Calculated properties

1. rhombohedral scandium gold sulfide ScAuS2 (space group R3m): DFT-r2SCAN cell volume V (hexagonal axes, 12 atoms) 247.2 Å³
2. hexagonal GaN: PBEsol+D3(BJ) cell volume V 46.63 Å³, number of formula units Z 2
3. rhombohedral Ni2(SO4)3 (space group R-3): r2SCAN+U cell volume V (hexagonal axes) 1252 Å³, number of formula units Z 6
4. Y2ZnIn (space group Fm-3m): DFT (LDA) cell volume V (Z = 4) 367.8 Å³, volume per atom 22.99 Å³
5. monoclinic gadolinium scandium boride GdSc2B6 (space group C2/m): DFT-r2SCAN cell volume V 196.2 Å³, number of atoms in the cell 18, volume per atom 10.90 Å³
6. trigonal cesium lead indium chloride CsPbInCl6 (space group P312): DFT-r2SCAN cell volume V (9 atoms) 333.6 Å³
7. rhombohedral Al2AsSb (space group R3m): PET-OMat-S (machine-learned potential) cell volume V (hexagonal axes) 321.6 Å³, number of atoms in the cell 12
8. cubic potassium sodium arsenide K2NaAs (space group F-43m): PET-OMat-S (machine-learned potential) cell volume V (16 atoms) 480.0 Å³
9. triclinic Li2NiIO6 (space group P1): r2SCAN+U cell volume V (Z = 1) 103.1 Å³
10. Pd2Pt2Al (space group I4/mmm): DFT-r2SCAN cell volume V 147.1 Å³, number of formula units Z 2
11. rhombohedral zinc bismuth titanium oxide ZnBi2TiO6 (space group R3): TM cell volume V (hexagonal axes, Z = 3) 379.0 Å³, volume per atom 12.63 Å³
12. MnP-type PdGe: DFT-PBEsol cell volume V 126.7 Å³, number of formula units Z 4
13. MgBe2N2 (space group P-3m1): DFT (LDA) cell volume V 36.72 Å³, number of formula units Z 1
14. triclinic C14H11N3S2 (space group P-1): r2SCAN+rVV10 cell volume V (Z = 2) 601.8 Å³
15. rhombohedral BiSbTe3 (space group R3m): r2SCAN+D3 cell volume V (hexagonal axes) 508.6 Å³, number of atoms in the cell 15
16. orthorhombic GeSe2 (space group Fdd2): DFT-PBE cell volume V (Z = 24) 2432 Å³, volume per atom 33.78 Å³
17. AlTiTaO6 (space group P42nm): DFT-HSE06 cell volume V 184.7 Å³, number of atoms in the cell 18
18. trigonal Zr4S3Se5 (space group P3m1): rev-vdW-DF2 cell volume V 289.2 Å³, number of atoms in the cell 12
19. rhombohedral SrZn3 intermetallic (space group R-3m): vdW-DF-cx cell volume V (hexagonal axes) 258.5 Å³, number of formula units Z 3
20. CdI2-type CoBr2: DFT-r2SCAN cell volume V (3 atoms) 77.61 Å³, volume per atom 25.87 Å³
21. tetragonal Fe2RuAl3 intermetallic (space group P4/mmm): DFT-PBEsol cell volume V 72.78 Å³, number of atoms in the cell 6, volume per atom 12.13 Å³
22. hexagonal YbMg2Cu9 intermetallic (space group P6_3/mmc): DFT-r2SCAN cell volume V 341.0 Å³, number of formula units Z 2
23. barite-type BaCrO4: r2SCAN+U cell volume V (Z = 4) 369.6 Å³
24. trigonal SnGe5Si2 (space group P3m1): PET-OMat-S (machine-learned potential) cell volume V (8 atoms) 194.7 Å³, volume per atom 24.34 Å³
25. WMoN2 (space group P3m1): DFT-r2SCAN cell volume V 46.78 Å³, number of atoms in the cell 4, volume per atom 11.70 Å³
26. tetragonal calcium oxide CaO (space group P4_2/mnm): WC cell volume V (8 atoms) 145.1 Å³, volume per atom 18.13 Å³
27. trigonal Ca2CN2H2 (space group P-3m1): DFT-HSE06 cell volume V (7 atoms) 98.45 Å³
28. γ-Ni: MS2 cell volume V 41.47 Å³, number of atoms in the cell 4
29. orthorhombic TiMoCo2Al4 intermetallic (space group Pmm2): DFT-PBE cell volume V 113.8 Å³, number of atoms in the cell 8
30. AlGeO3 (space group P-31m): PET-MAD-S 1.6 (machine-learned potential) cell volume V (10 atoms) 116.9 Å³
31. trigonal Mo4W2C3Si3 (space group P321): SevenNet-0 (machine-learned potential) cell volume V 154.9 Å³, number of atoms in the cell 12
32. trigonal yttrium tin nitride YSn2N3 (space group P-3m1): vdW-DF2 cell volume V 95.32 Å³, number of atoms in the cell 6